We ran r2SCAN shifted to the HSE06 gap on the cesium lead scandium fluoride CsPbScF₆ (P312, no. 149) and found that its refractive index in the long-wavelength limit is 1.51, its electronic dielectric constant is 2.28, its n at 589 nm is 1.52, its Δn(λ → ∞) is 0.033, its birefringence at 589 nm is 0.034 and its Abbe no. is 47.

When InCmBr₆ (C2, no. 5) is calculated with r2SCAN+rVV10 shifted to the HSE06 gap, the refractive index in the long-wavelength limit is 1.96, the electronic dielectric constant is 3.83, the n at 589 nm is 2.02, the Δn(λ → ∞) is 0.033, the birefringence at 589 nm is 0.041 and the Abbe no. is 21.

We ran r2SCAN shifted to the HSE06 gap on the samarium uranium sulfide Sm₂US₅ (Pnma, no. 62) and found that its refractive index in the long-wavelength limit is 2.70, its electronic dielectric constant is 7.30, its n at 589 nm is 2.94, its Δn(λ → ∞) is 0.154, its birefringence at 589 nm is 0.098 and its direct optical absorption onset E_onset at 1 μm⁻¹ is 1.68 eV.

When Mg4 S1 Te3 (Pmm2, no. 25) is calculated with r2SCAN+rVV10 shifted to the HSE06 gap, the refractive index in the long-wavelength limit is 2.22, the electronic dielectric constant is 4.94, the n at 589 nm is 2.34, the Δn(λ → ∞) is 0.013, the birefringence at 589 nm is 0.019 and the direct optical absorption onset E_onset at 1 μm⁻¹ is 3.10 eV.

We ran r2SCAN+U+rVV10 shifted to the HSE06 gap on the potassium molybdenum chloride KMoCl₆ (C2/c, no. 15) and found that its refractive index in the long-wavelength limit is 2.17, its electronic dielectric constant is 4.70, its n at 589 nm is 2.56, its Δn(λ → ∞) is 0.214, its birefringence at 589 nm is 0.334 and its direct optical absorption onset E_onset at 1 μm⁻¹ is 1.55 eV.

We ran r2SCAN+rVV10 shifted to the HSE06 gap on La3 N1 Se3 (P2₁/c, no. 14) and found that its refractive index in the long-wavelength limit is 2.61, its electronic dielectric constant is 6.83, its n at 589 nm is 2.84, its Δn(λ → ∞) is 0.053, its birefringence at 589 nm is 0.066 and its direct optical absorption onset E_onset at 1 μm⁻¹ is 2.49 eV.

We ran r2SCAN shifted to the HSE06 gap on Na3Y3ZrS8 (R-3m) and found that its refractive index in the long-wavelength limit is 2.27, its electronic dielectric constant is 5.17, its n at 589 nm is 2.41, its Δn(λ → ∞) is 0.162, its birefringence at 589 nm is 0.210 and its Abbe no. is 11.

When the magnesium cadmium telluride MgCdTe₂ (R3m, no. 160) is calculated with r2SCAN shifted to the HSE06 gap + spin-orbit coupling, the refractive index in the long-wavelength limit is 2.46, the electronic dielectric constant is 6.05, the n at 589 nm is 2.76, the Δn(λ → ∞) is 0.008, the birefringence at 589 nm is 0.052 and the direct optical absorption onset E_onset at 1 μm⁻¹ is 2.08 eV.

When the potassium thallium zinc fluoride KTl₃Zn₂F₈ (P3̄m1, no. 164) is calculated with r2SCAN shifted to the HSE06 gap, the refractive index in the long-wavelength limit is 1.67, the electronic dielectric constant is 2.79, the n at 589 nm is 1.70, the Δn(λ → ∞) is 0.023, the birefringence at 589 nm is 0.025 and the Abbe no. is 33.

When kosmochlor (NaCrSi₂O₆) is calculated with r2SCAN+U shifted to the HSE06 gap, the refractive index in the long-wavelength limit is 1.72, the electronic dielectric constant is 2.96, the n at 589 nm is 1.74, the Δn(λ → ∞) is 0.016, the birefringence at 589 nm is 0.017 and the Abbe no. is 53. As measured, it has a refractive index of 1.756 (ureyite, at 589 nm, middle principal value).

When the calcium titanium oxide CaTi₂O₅ (Cmcm, no. 63) is calculated with r2SCAN shifted to the HSE06 gap, the refractive index in the long-wavelength limit is 2.09, the electronic dielectric constant is 4.35, the n at 589 nm is 2.15, the Δn(λ → ∞) is 0.067, the birefringence at 589 nm is 0.066 and the Abbe no. is 24.

When the cesium yttrium magnesium chloride CsYMgCl₆ (P312, no. 149) is calculated with r2SCAN+rVV10 shifted to the HSE06 gap, the refractive index in the long-wavelength limit is 1.61, the electronic dielectric constant is 2.61, the n at 589 nm is 1.63, the Δn(λ → ∞) is 0.006, the birefringence at 589 nm is 0.007 and the Abbe no. is 45.

We ran r2SCAN shifted to the HSE06 gap on the sodium thallium plutonium oxide Na₂TlPuO₆ (P2₁/c, no. 14) and found that its refractive index in the long-wavelength limit is 2.20, its electronic dielectric constant is 4.86, its n at 589 nm is 2.34, its Δn(λ → ∞) is 0.094, its birefringence at 589 nm is 0.097 and its direct optical absorption onset E_onset at 1 μm⁻¹ is 3.00 eV.

We ran r2SCAN+rVV10 shifted to the HSE06 gap on Au1 P1 S2 (Pm, no. 6) and found that its refractive index in the long-wavelength limit is 2.70, its electronic dielectric constant is 7.31, its n at 589 nm is 2.89, its Δn(λ → ∞) is 0.135, its birefringence at 589 nm is 0.092 and its direct optical absorption onset E_onset at 1 μm⁻¹ is 1.79 eV.

When the rubidium nickel fluoride Rb₄NiF₆ (R3̄c, no. 167) is calculated with r2SCAN+U shifted to the HSE06 gap, the refractive index in the long-wavelength limit is 1.47, the electronic dielectric constant is 2.17, the n at 589 nm is 1.48, the Δn(λ → ∞) is 0.003, the birefringence at 589 nm is 0.004 and the Abbe no. is 82.

We ran r2SCAN shifted to the HSE06 gap + spin-orbit coupling on F2 Ra2 Te1 (I4/mmm, no. 139) and found that its refractive index in the long-wavelength limit is 2.06, its electronic dielectric constant is 4.25, its n at 589 nm is 2.16, its Δn(λ → ∞) is 0.070, its birefringence at 589 nm is 0.100 and its Abbe no. is 15.

When S2 Se3 (Cc, no. 9) is calculated with r2SCAN+rVV10 shifted to the HSE06 gap, the refractive index in the long-wavelength limit is 2.37, the electronic dielectric constant is 5.61, the n at 589 nm is 2.67, the Δn(λ → ∞) is 0.365, the birefringence at 589 nm is 0.547 and the direct optical absorption onset E_onset at 1 μm⁻¹ is 2.57 eV.

We ran r2SCAN+U+rVV10 shifted to the HSE06 gap on the cesium iron palladium chloride CsFe₂PdCl₈ (C2/m, no. 12) and found that its refractive index in the long-wavelength limit is 2.05, its electronic dielectric constant is 4.19, its n at 589 nm is 1.61, its Δn(λ → ∞) is 0.392, its birefringence at 589 nm is 1.793 and its direct optical absorption onset E_onset at 1 μm⁻¹ is 1.68 eV.

When FrNiCl3 (P63/mmc) is calculated with r2SCAN+U+rVV10 shifted to the HSE06 gap, the refractive index in the long-wavelength limit is 1.79, the electronic dielectric constant is 3.22, the n at 589 nm is 1.82, the Δn(λ → ∞) is 0.029, the birefringence at 589 nm is 0.032 and the Abbe no. is 39.

When the potassium sodium iridium hydride K₂NaIrH₆ (Fm3̄m, no. 225) is calculated with r2SCAN shifted to the HSE06 gap + spin-orbit coupling, the refractive index in the long-wavelength limit is 1.83, the electronic dielectric constant is 3.34, the n at 589 nm is 1.87, the Abbe no. is 27, the direct optical absorption onset E_onset at 1 μm⁻¹ is 4.82 eV and the computed absorption onset relative to the band gap is 1.26 eV.

We ran r2SCAN shifted to the HSE06 gap on CmCO (C2/m, no. 12) and found that its refractive index in the long-wavelength limit is 2.21, its electronic dielectric constant is 4.90, its n at 589 nm is 2.28, its Δn(λ → ∞) is 0.169, its birefringence at 589 nm is 0.189 and its Abbe no. is 24.

We ran r2SCAN+U+rVV10 shifted to the HSE06 gap on NH4VBr3 (P63) and found that its refractive index in the long-wavelength limit is 1.83, its electronic dielectric constant is 3.33, its n at 589 nm is 1.86, its Δn(λ → ∞) is 0.017, its birefringence at 589 nm is 0.023 and its Abbe no. is 32.

When MnZrS3 (P21/m) is calculated with r2SCAN shifted to the HSE06 gap, the refractive index in the long-wavelength limit is 3.11, the electronic dielectric constant is 9.68, the n at 589 nm is 3.64, the Δn(λ → ∞) is 0.125, the birefringence at 589 nm is 0.184 and the direct optical absorption onset E_onset at 1 μm⁻¹ is 1.56 eV.

We ran r2SCAN shifted to the HSE06 gap on the potassium strontium neptunium fluoride K₂SrNpF₈ (Pmmm, no. 47) and found that its refractive index in the long-wavelength limit is 1.47, its electronic dielectric constant is 2.16, its n at 589 nm is 1.48, its Δn(λ → ∞) is 0.014, its birefringence at 589 nm is 0.015 and its Abbe no. is 82.